r2SCAN shifted to the HSE06 gap gives Ba2Eu2ZnPtO8 (space group Pnma) a direct-transition absorption onset at α = 1 × 10⁴ cm⁻¹ of 2.81 eV, a computed absorption edge offset above Eg of 0.02 eV, a direct-transition absorption onset at α = 10 × 10⁴ cm⁻¹ of 2.86 eV, a 589 nm absorption coefficient due to k-conserving transitions of 0.00 per μm and a maximum theoretical PV efficiency for a 0.5-micrometer-thick absorber (direct absorption only) of 6.9 %.
r2SCAN meta-GGA predicts that the magnesium osmium oxide Mg3OsO6 (space group R-3) has a mean atomic volume of 10.8 A^3/atom.
PET-MAD, by heating in classical dynamics predicts that tetragonal Ru2Ge3 (temperature: 1600) has a temperature of the first symmetry change of the time-averaged structure in molecular dynamics with a universal interatomic potential of 350 K.
r2SCAN, intrinsic part, bands filled at 300 K predicts that the mercury zinc lead antimonide HgZnPb2Sb4 (space group I-4) has a spin Hall conductivity (r2SCAN) of 163 ħ/e S/cm and an unconventional spin Hall conductivity (r²SCAN, spin polarisation along the spin flow) of 96 ħ/e S/cm.
r2SCAN+rVV10 gives the bismuth aluminum bromide BiAlBr6 (space group P-1) a root-mean-square displacement of bromine atoms along a at 298 K of 0.179 Å, an rms vibrational amplitude of Br in the b direction at 298 K of 0.184 Å and an rms displacement of Br along c at 298 K of 0.181 Å.
r2SCAN meta-GGA predicts that the molybdenum manganese phosphide MoMnP (space group Pnma) has a first-neighbor distance r(Mn–P) of 2.30 Å and a first-neighbor distance r(Mo–P) of 2.46 Å.
r2SCAN meta-GGA gives a (10-14)-oriented surface of cobalt chromium oxide CoCrO3 (space group R-3) a γ_surf of 1.97 J m-2.
r2SCAN shifted to the HSE06 gap predicts that K2Na3P3O10 (space group C2/c) has a direct-transition absorption onset at α = 1 × 10⁴ cm⁻¹ of 7.80 eV, a computed absorption edge offset above Eg of 1.49 eV, a direct-transition absorption onset at α = 10 × 10⁴ cm⁻¹ of 8.64 eV, a 589 nm absorption coefficient due to k-conserving transitions of 0.00 per μm and a maximum theoretical PV efficiency for a 0.5-micrometer-thick absorber (direct absorption only) of 0.0 %.
AMSET without the carriers' screening of phonons (r2SCAN's bands fitted to HSE06's, with spin-orbit coupling) predicts that tetragonal TlInTe2 (temperature: 600, bands: hse06, carriers: electrons, doping: 19) has an AMSET-predicted Seebeck coefficient α at 600 K for 10¹⁹ cm⁻³ electron doping of -389 μV/K, an AMSET power factor at 600 K and optimal electron doping of 18.1 μW/(cm K²), a (S²σ)_max along the best-performing axis (n-type, T = 600 K, AMSET) of 24.4 μW/(cm K²), an AMSET peak σS² along the most favourable axis divided by σS² along the least favourable axis at equal n-type doping and 600 K of 1.6 and a maximum figure of merit zT under electron doping at 600 K using an assumed lattice thermal conductivity of 0.68.
r2SCAN meta-GGA predicts that LaSiO3F (space group P-62c) has a centre wavenumber of the strongest Raman band of 996 cm-1, a percent area of the most intense Raman band of 10, a Raman scattering efficiency S of the strongest mode of 18 ×10⁻⁹ per cm per sr, a Raman scattering efficiency dS/dΩ summed over all modes of 180 ×10⁻⁹ per cm per sr and an isotropic average of the electronic dielectric tensor of 3.11.
r2SCAN+U shifted to the HSE06 gap gives ludlamite (Fe3(PO4)2·4H2O) a direct-transition absorption onset at α = 1 × 10⁴ cm⁻¹ of 4.33 eV, a computed absorption edge offset above Eg of 0.18 eV, a direct-transition absorption onset at α = 10 × 10⁴ cm⁻¹ of 6.52 eV, a 589 nm absorption coefficient due to k-conserving transitions of 0.00 per μm and a maximum theoretical PV efficiency for a 0.5-micrometer-thick absorber (direct absorption only) of 0.0 %.
r2SCAN meta-GGA predicts that a (110)-oriented surface of cesium tin oxide Cs6Sn2O7 (space group P21/c) has a γ_surf of 0.30 J m-2.
r2SCAN+rVV10 with HSE06 band edges predicts that v_Mg in barium magnesium bismuth antimonide Ba2MgBiSb (space group Cmc21) has a number of unpaired electrons (q = -1) of 1 and a number of unpaired electrons (q = -2) of 0.00.
r2SCAN+rVV10 shifted to the HSE06 gap predicts that C16H14CuN8 (space group P21/c) has a direct-transition absorption onset at α = 1 × 10⁴ cm⁻¹ of 4.05 eV, a computed absorption edge offset above Eg of 0.69 eV, a direct-transition absorption onset at α = 10 × 10⁴ cm⁻¹ of 4.31 eV, a 589 nm absorption coefficient due to k-conserving transitions of 0.00 per μm and a maximum theoretical PV efficiency for a 0.5-micrometer-thick absorber (direct absorption only) of 0.4 %.
HSE06 hybrid DFT predicts that the Zr-Pd-Sn compound ZrPdSn (space group Pnma) has a computed band-gap energy of 0.00 eV.
GGA-PBEsol gives the V-Pd-Cu compound V3PdCu (space group I4mm) a stiffness matrix element C33 of 268.2 GPa, a stiffness matrix element C44 of 67.02 GPa, an orientationally averaged unscreened plasma frequency of 3.624 eV, an intraband plasma frequency ωp (E ∥ ab) of 3.981 eV, a bare c-axis plasma frequency ωp,c of 2.775 eV and a direction-averaged resistivity scaling figure of merit (ρ0λ) of 11.91 10⁻¹⁶ Ω m².
r2SCAN meta-GGA gives the zirconium zinc oxide Zr3Zn2O (space group P4132) an abs(CQ) for Zn of 11.6 MHz, a highest nuclear quadrupole resonance frequency of zinc of 3.49 MHz, a Vzz(O) of 0.87 ×10²¹ V/m², a quadrupole asymmetry parameter for oxygen of 0.00, an abs(CQ) for O of 0.539 MHz and a highest nuclear quadrupole resonance frequency of oxygen of 0.162 MHz.
PET-MAD-S 1.6 (machine-learned potential) predicts that the cesium bismuth telluride CsBiTe2 (space group R3m) (remark: without LO-TO splitting) has a highest phonon wavenumber at q = 0 (without LO–TO splitting) of 119 cm-1.
GGA-PBEsol predicts that TiIr7 (space group Fm-3m) (+2% biaxial strain in the (001) plane) has a DOS within ~0.2 eV of EF of 0.650 states/eV per atom, an E(ε) − E(0) of 20.90 meV per atom and a mean in-plane normal stress in the tension-positive convention of 11.45 GPa.
r2SCAN+rVV10 predicts that TlGdSiSe4 (space group P21) has a mean atomic volume of 27.3 A^3/atom.
GGA-PBEsol predicts that ordered Ge0.3Si0.7 (space group Imm2) (ε_[010] = +0.5%, uniaxial) has a lowest optical-branch frequency at the BZ center (negative for an imaginary mode) of 76.31 cm-1.
r2SCAN meta-GGA predicts that the barium titanium vanadium sulfide Ba2TiVS6 (space group P-3m1) has a crystallographic density Dx of 4.15 g/cc.
r2SCAN and r2SCAN+rVV10 predicts that C10H10BaO8S2 (space group C2/c) has a static εr of 5.7.
r2SCAN+rVV10 gives CsPbI2F (space group P4/mmm) a m*_DOS (electrons) of 0.93 mₑ, a CB effective density of states at 300 K of 2.2e+19 cm^-3, a gap to the next-higher conduction band of 0.00 eV, a hole effective mass mh* of 0.21 mₑ, a hole DOS mass mdh of 0.22 mₑ and an effective density of states at the valence band edge at 300 K of 2.6e+18 cm^-3.
r2SCAN meta-GGA predicts that the titanium indium nitride Ti6In2N (space group P4/mmm) has a d ln M/d ln V of 3.07 and a bulk modulus (K) of 118 GPa.
r2SCAN+rVV10 predicts that the lanthanum yttrium sulfide La4YS4 (space group I4/m) has a mean atomic volume of 26.6 A^3/atom.
r2SCAN+rVV10 gives Rh(111) on Sr-ended SrHfO3(101) (orthorhombic perovskite structure) an interfacial distance of 2.37 Å.
r2SCAN+rVV10 gives C32H40N2S2 (space group P-1) an energy above the convex hull of 115 meV per atom, an E_coh of 4.76 eV per atom and a crystallographic density Dx of 1.30 g/cc.
r2SCAN with HSE06 band edges predicts that v_Y in yttrium sulfide Y2S3 (space group Pnma) (crystallographic site 4c, frac. coords. [0.19, 0.25, 0.5]) (remark: further charges may be stable) has a (+/3−) level relative to the valence band maximum of 0.92 eV and a (+/3−) level's depth below the conduction band minimum of 0.53 eV.
r2SCAN meta-GGA predicts that the cadmium iridium oxide Cd3IrO6 (space group Ia-3) has a heat of formation of -1.00 eV per atom.
r2SCAN meta-GGA predicts that EuCuSeF (space group P4/nmm) has an average net Bader charge per Eu atom of 1.58 e, an average net Bader charge per Cu atom of 0.33 e, an average net Bader charge per Se atom of -1.06 e and an average net Bader charge per F atom of -0.84 e.
r2SCAN+rVV10 gives KNbBr6 (space group C2/c) a VB1–VB2 splitting of 0.00 eV.